DFT results

SrGeS2 (P4/mmm); GAM; harmonic mean of the directional hole effective masses 0.184 mₑ; Hill-averaged shear modulus GH 31.08 GPa; Young's modulus (Voigt–Reuss–Hill average) 77.08 GPa; stiffness matrix element C11 92.54 GPa; stiffness matrix element C12 33.77 GPa
NaAu3TiTe4 (P-43m); rMS-RPBEl; harmonic mean of the directional hole effective masses 0.294 mₑ
KB3S5 (P1); BEEF-vdW (remark: doubtful); harmonic mean of the directional hole effective masses 5.488 mₑ
Al3Sc2In2N7 (I4/mmm), +1.5% (001) biaxial strain; DFT-r2SCAN; harmonic mean of the directional hole effective masses 0.612 mₑ; strain energy 4.976 meV atom⁻¹; direction-averaged in-plane stress σip (positive for tension) 5.065 GPa
BaTl2Se2O8 (R-3m); MS0 (remark: doubtful); harmonic mean of the directional hole effective masses 3.037 mₑ
HgHCl (P1); SG4; harmonic mean of the directional hole effective masses 1.737 mₑ
Na2LiPSe4 (I-4); DFT-PBEsol; harmonic mean of the directional hole effective masses 0.871 mₑ; median energy of optical transitions 5.056 eV
Fr2AsOF5 (I4mm); r²SCAN+D3(BJ) (remark: doubtful); harmonic mean of the directional hole effective masses 2.662 mₑ
CO2 (Pbcn), at 6 GPa; HISS (remark: doubtful); harmonic mean of the directional hole effective masses 1.855 mₑ
C8H4P2 (P21/c); DFT-r2SCAN; harmonic mean of the directional hole effective masses 1.607 mₑ
Sr2CdO3 (Immm); DFT-PBEsol (remark: doubtful); harmonic mean of the directional hole effective masses 1.097 mₑ
Al6MoO12 (R-3); MS-B86bl (remark: doubtful); harmonic mean of the directional hole effective masses 2.656 mₑ
TlKS (Pnma); optB88-vdW (remark: doubtful: it relaxed to a cell whose proportions differ from the given one's by over 8%); harmonic mean of the directional hole effective masses 2.198 mₑ
Ag2AlTlS4 (I-4); OFR2 (remark: doubtful); harmonic mean of the directional hole effective masses 0.512 mₑ
Mg2AlNbO6 (Fm-3m); DFT-HSE06 (remark: doubtful); harmonic mean of the directional hole effective masses 1.304 mₑ
ordered In0.5Al0.5Se (I-42d), at 2 gigapascals; WC; harmonic mean of the directional hole effective masses 0.408 mₑ